First-principles data

r²SCAN+rVV10 gives LaAg2Br5 (C2/c) a band centre from the valence band top (filled shells, Br 4p) of -2.41 eV. r²SCAN+rVV10 gives Tl3NdDy2Te6 (C2/m) a band centre from the valence band top (filled shells, Te 5s) of -11.23 eV, an electrons per atom (filled shells, Te 5p) of 4.5 and a band centre from the valence band top (filled shells, Te 5p) of -2.71 eV. r2SCAN meta-GGA gives Ce3PdS6 (Cmc2_1) a band centre from the valence band top (filled shells, S 3p) of -2.96 eV. r²SCAN+rVV10 predicts that Cs2U2SnTe6 (C2/m) has a band centre from the valence band top (filled shells, Sn 5s) of -5.59 eV, an electrons per atom (filled shells, Sn 5p) of 1.8, an electrons per atom (filled shells, Te 5s) of 1.7, a band centre from the valence band top (filled shells, Te 5s) of -10.66 eV, an electrons per atom (filled shells, Te 5p) of 4.5 and a band centre from the valence band top (filled shells, Te 5p) of -2.11 eV. r²SCAN+rVV10 predicts that GeI3Br (Pmn2_1) has a band centre from the valence band top (filled shells, Br 4p) of -2.25 eV. r2SCAN meta-GGA gives CuAl2Cr3S8 (R3m) a band centre from the valence band top (filled shells, S 3p) of -3.47 eV. r²SCAN+rVV10 gives Cs2SnI5Cl (I4mm) a band centre from the valence band top (filled shells, I 5p) of -1.36 eV, an electrons per atom (filled shells, Cl 3p) of 5.5 and a band centre from the valence band top (filled shells, Cl 3p) of -2.40 eV. r²SCAN+rVV10 predicts that PbPtI6 (C2/m) has a band centre from the valence band top (filled shells, I 5p) of -1.89 eV. r²SCAN+rVV10 gives CsAcSe2 (R-3m) a band centre from the valence band top (filled shells, Se 4p) of -0.83 eV. r²SCAN+U predicts that CsPuI6 (P-1) has a band centre from the valence band top (filled shells, I 5p) of -1.40 eV. r²SCAN+U gives CeI2Br (P2_1/m) a band centre from the valence band top (filled shells, Br 4p) of -2.57 eV. r²SCAN+rVV10 gives CaYAuTe3 (Cmcm) a band centre from the valence band top (filled shells, Te 5p) of -2.85 eV. r²SCAN+rVV10 predicts that Nb4Te17I4 (C2/c) has a band centre from the valence band top (filled shells, I 5p) of -1.63 eV. r²SCAN+rVV10 gives Ag2In2TeSe3 (C2) a band centre from the valence band top (filled shells, Te 5s) of -11.09 eV, an electrons per atom (filled shells, Te 5p) of 4.5, a band centre from the valence band top (filled shells, Te 5p) of -2.44 eV, an electrons per atom (filled shells, Se 4p) of 4.7 and a band centre from the valence band top (filled shells, Se 4p) of -2.91 eV. r²SCAN+rVV10 predicts that Sr3LaAs3 (P2_13) has a band centre from the valence band top (filled shells, As 4p) of -1.35 eV. r²SCAN+rVV10 gives KGdTe2 (R-3m) a band centre from the valence band top (filled shells, Te 5s) of -10.03 eV, an electrons per atom (filled shells, Te 5p) of 4.8 and a band centre from the valence band top (filled shells, Te 5p) of -1.60 eV. r²SCAN+rVV10 predicts that CsBi4Te6 (C2/m) has a band centre from the valence band top (filled shells, Te 5s) of -10.84 eV, an electrons per atom (filled shells, Te 5p) of 4.4 and a band centre from the valence band top (filled shells, Te 5p) of -2.33 eV. r²SCAN+rVV10 gives BaYCuTe2S (Cmcm) a band centre from the valence band top (filled shells, Te 5s) of -10.75 eV, an electrons per atom (filled shells, Te 5p) of 4.9, a band centre from the valence band top (filled shells, Te 5p) of -2.33 eV, an electrons per atom (filled shells, S 3p) of 5.0 and a band centre from the valence band top (filled shells, S 3p) of -3.51 eV. r²SCAN+rVV10 predicts that Ba2Bi2Se5 (Ima2) has a band centre from the valence band top (filled shells, Se 4p) of -1.89 eV. r²SCAN+rVV10 gives K2Ag2ZrSe4 (C222) a band centre from the valence band top (filled shells, Se 4p) of -2.22 eV. r²SCAN+rVV10 gives Cs2SbI5 (I4mm) a band centre from the valence band top (filled shells, I 5p) of -1.39 eV. r²SCAN+rVV10 predicts that CuHgPaTe3 (P21/m) has a band centre from the valence band top (filled shells, Pa 5f) of -1.35 eV, an electrons per atom (filled shells, Te 5s) of 1.7, a band centre from the valence band top (filled shells, Te 5s) of -10.96 eV, an electrons per atom (filled shells, Te 5p) of 4.3 and a band centre from the valence band top (filled shells, Te 5p) of -2.59 eV. r²SCAN+rVV10 gives LaAuTeS (Pbcm) a band centre from the valence band top (filled shells, Te 5s) of -11.38 eV, an electrons per atom (filled shells, Te 5p) of 4.4, a band centre from the valence band top (filled shells, Te 5p) of -2.88 eV, an electrons per atom (filled shells, S 3p) of 4.7 and a band centre from the valence band top (filled shells, S 3p) of -3.11 eV. r²SCAN+U gives KNpVCl6 (P-31c) a band centre from the valence band top (filled shells, V 3d) of -0.90 eV, an electrons per atom (filled shells, Cl 3p) of 5.5 and a band centre from the valence band top (filled shells, Cl 3p) of -3.42 eV. r²SCAN+rVV10 gives Rb3Sr2UTe6 (C2/m) a band centre from the valence band top (filled shells, Te 5s) of -9.41 eV, an electrons per atom (filled shells, Te 5p) of 4.9 and a band centre from the valence band top (filled shells, Te 5p) of -1.00 eV. r²SCAN+rVV10 gives Cs2KAcCl6 (P21/c) a band centre from the valence band top (filled shells, Ac 5f) of -0.55 eV, an electrons per atom (filled shells, Cl 3p) of 5.6 and a band centre from the valence band top (filled shells, Cl 3p) of -0.52 eV. r²SCAN+rVV10 gives CsTl2SbBr6 (R3) a band centre from the valence band top (filled shells, Sb 5s) of -7.48 eV, an electrons per atom (filled shells, Sb 5p) of 2.1, an electrons per atom (filled shells, Br 4p) of 5.4 and a band centre from the valence band top (filled shells, Br 4p) of -1.78 eV. r²SCAN+rVV10 gives AgGa5Te8 (P-42m) a band centre from the valence band top (filled shells, Te 5s) of -11.41 eV, an electrons per atom (filled shells, Te 5p) of 4.3 and a band centre from the valence band top (filled shells, Te 5p) of -2.94 eV. r²SCAN+rVV10 gives KTlIn2Te4 (I422) a band centre from the valence band top (filled shells, In 5s) of -5.38 eV, an electrons per atom (filled shells, In 5p) of 1.7, an electrons per atom (filled shells, Te 5s) of 1.7, a band centre from the valence band top (filled shells, Te 5s) of -10.23 eV, an electrons per atom (filled shells, Te 5p) of 4.5 and a band centre from the valence band top (filled shells, Te 5p) of -1.60 eV. r²SCAN+rVV10 predicts that K3AgPu2S6 (C2/m) has a band centre from the valence band top (filled shells, Pu 5f) of -1.43 eV, an electrons per atom (filled shells, S 3p) of 4.7 and a band centre from the valence band top (filled shells, S 3p) of -2.13 eV. r²SCAN+rVV10 predicts that Cs2NpTe3 (Cmcm) has a band centre from the valence band top (filled shells, Te 5s) of -10.17 eV, an electrons per atom (filled shells, Te 5p) of 4.6 and a band centre from the valence band top (filled shells, Te 5p) of -1.63 eV. r²SCAN+rVV10 predicts that Ba2LaZnSe5 (Cmc2_1) has a band centre from the valence band top (filled shells, Zn 3d) of -6.51 eV, an electrons per atom (filled shells, Se 4p) of 5.0 and a band centre from the valence band top (filled shells, Se 4p) of -1.72 eV.